Simulation summary

crystal; space group; method; result
TiAu6; #139; DFT (r2SCAN); conventional cell volume (14 atoms) 261.8 Å³
α-CsCl; #221; DFT (LDA); "cell volume V 62.58 Å³; number of formula units Z 1"
Cd2SnHg3Te6; #8; DFT (PBEsol); "volume of the conventional unit cell 664.0 Å³; number of formula units Z 2; volume per atom 27.67 Å³"
LaZn3Si; I4mm; DFT (PBEsol); "volume of the unit cell 181.8 Å³; number of formula units Z 2"
LiNbBr3; #194; DFT (PBE); volume of the conventional unit cell (10 atoms) 339.9 Å³
Cs2LiGaBr6; #123; DFT (PBEsol); "unit cell volume 306.6 Å³; number of atoms in the cell 10"
alpha-cristobalite SiO2; #92; rigid-ion Morse (force field); "unit cell volume 159.4 Å³; number of atoms in the cell 12"
ScNi4B; #191; DFT (r2SCAN); conventional cell volume (12 atoms) 137.2 Å³